lanthanum cobaltite (Imma)
functional: PBEsol
remark: doubtful
volume of the conventional unit cell (Z = 4): 217.6 Å³

NbSiO4 (I4_1/amd)
functional: r2SCAN
volume of the conventional unit cell (24 atoms): 256.3 Å³

Ca12Bi7AlGe12O48 (R-3)
functional: r2SCANh
volume of the conventional unit cell (hexagonal axes): 3180 Å³
number of atoms in the cell: 240

MnFe2Co (P4mm)
functional: PET-OMat-S (machine-learned potential)
volume of the conventional unit cell: 45.53 Å³
number of atoms in the cell: 4
volume per atom: 11.38 Å³

Ga7As5Sb2 (R3m)
functional: PET-OMAD-S+D3(BJ) (machine-learned potential)
volume of the conventional unit cell (hexagonal axes, Z = 3): 987.1 Å³

KIn(TeO3)2 (Pnma)
functional: PBE+D3
volume of the conventional unit cell: 648.0 Å³
number of formula units Z: 4
volume per atom: 16.20 Å³

Ti3MoIr2 (Cmmm)
functional: HISS
volume of the conventional unit cell (Z = 2): 176.5 Å³

Sc2SiAs (Cmcm)
functional: r2SCAN
volume of the conventional unit cell: 311.0 Å³
number of atoms in the cell: 16